Simulation summary

Task: estimate the GGA-PBEsol result for InGa2AlO6 (R3, rhombohedral).
Answer: unit-cell volume (hexagonal axes) 302.3 Å³ and number of formula units Z 3

Q: What does r2SCAN+rVV10 give for NaSn2Sb2 (R3m, rhombohedral)?
A: The unit cell volume (hexagonal axes) is 459.3 Å³ and the number of atoms in the cell is 15.

Task: estimate the rSCAN result for rock-salt scandium phosphide.
Answer: cell volume (Z = 4) 150.0 Å³ and volume per atom 18.75 Å³

Q: What does r²SCAN give for GaB2As3 (Imm2, orthorhombic)?
A: The unit cell volume (Z = 2) is 196.4 Å³.